{"formula": "Tc₂Cl₈F", "sg": "C2/m", "xc": "r2SCAN+rVV10", "calculated band-gap energy [eV]": 0.00}
{"formula": "Ca₃La₂YTe₆", "sg": "C2/m", "xc": "r2SCAN+rVV10", "calculated band-gap energy [eV]": 0.00}
{"formula": "niobium(V) bromide", "sg": "P-1", "xc": "r2SCANh", "calculated band-gap energy [eV]": 2.49, "lab value": "NbBr5 (phase not stated): band gap = 2.0 eV"}
{"formula": "discandium trisulfide", "sg": "Fddd", "xc": "r2SCAN+rVV10", "calculated band-gap energy [eV]": 1.30, "lab value": "band gap = 2.8 eV"}
{"formula": "Ti3Nb2Mo", "sg": "P21/m", "xc": "r²SCAN", "calculated band-gap energy [eV]": 0.00}
{"formula": "MnHfF6", "sg": "R-3", "xc": "LDA", "calculated band-gap energy [eV]": 2.19}
{"formula": "alpha-anhydrous beryllium sulfate", "xc": "DD-r2SCANH", "calculated band-gap energy [eV]": 12.04}
{"formula": "AgAuGa₂S₄", "sg": "I-4", "xc": "HSE06", "calculated band-gap energy [eV]": 1.59}
{"formula": "anti-Ruddlesden–Popper Ca₄As₂O", "sg": "I4/mmm", "xc": "GW (G0W0@r2SCAN)", "calculated band-gap energy [eV]": 2.57}
{"formula": "AgUBr₆", "sg": "P-31m", "xc": "r2SCAN+rVV10", "calculated band-gap energy [eV]": 1.29}
{"formula": "Ba2CuPaS5", "sg": "Cmc21", "xc": "r2SCAN+rVV10", "calculated band-gap energy [eV]": 0.67}
{"formula": "C₁₈H₁₀CrN₂O₆", "sg": "P-1", "xc": "r2SCAN+rVV10", "calculated band-gap energy [eV]": 1.76}